Calculated properties

formula & symmetry & functional & remark & net magnetic moment [μB per formula unit] \\
\hline
L12 TiCo$_3$ & - & DFT (LDA) & - & 0.00 \\
MnGa$_2$PO$_8$ & Cmmm & optB86b-vdW+U & another spin order may be lower & 2.61 \\
RbAgB$_2$Se$_4$ & P2/m & r2SCAN+rVV10 & - & 0.00 \\
IrCo$_2$CuAl$_2$ & P-4m2 & DFT-PBEsol & not the ground state & 2.36 \\
Li2Fe4O3F8 & P-1 & r2SCAN+U & - & 0.00 \\
ZrSb & Cmcm & DFT-r2SCAN & the magnetic order is undecided & 0.1 \\
RbAu$_5$P$_2$ & R3m & DFT-r2SCAN & - & 0.00 \\
Cs4BiCl & P4/mmm & r2SCAN+rVV10 & - & 0.00 \\
Gd$_2$MoO$_2$ & I4/mmm & DFT-HSE06 & another spin order may be lower & 18.03 \\
Sc$_2$IrCo & Fm-3m & DFT-r2SCAN & - & 0.41 \\
MgHf$_3$Mo & P4/nmm & DFT-r2SCAN & - & 0.00 \\
TaTc3C & Pm-3m & DFT-r2SCAN & - & 0.00 \\
CuIn$_2$WO$_4$ & R3 & DFT-r2SCAN & - & 0.00 \\
NaCoInF$_6$ & P321 & PBE+U & another spin order may be lower & 3.00 \\
Ho$_2$GeCl$_2$ & P-3m1 & r2SCAN+rVV10 & 4f moments left out & 0.00 \\
PuPt$_3$ & P4/mmm & DFT-r2SCAN & not the ground state & 0.00 \\
manganese bismuth (MnBi) & P6$_3$/mmc & DFT-PBEsol & - & 3.48 \\
Li$_2$AlGe & F-43m & DFT-r2SCAN & - & 0.00 \\
Cs$_3$TiTe$_3$ & C2/m & r2SCAN+rVV10 & - & 0.00 \\
CaSn(BO$_3$)$_2$ & R-3c & DFT-r2SCAN & - & 0.00 \\
TiV3 & Cmmm & DFT-r2SCAN & - & 0.00 \\
Li2PuAt6 & P-31m & r2SCAN+rVV10 & - & 0.00 \\
Cu$_2$GaMnSe$_4$ & Fmm2 & DFT-r2SCAN & another spin order may be lower & 4.0 \\
Rb$_2$LiMnH$_6$ & P-3m1 & DFT-r2SCAN & - & 2.0 \\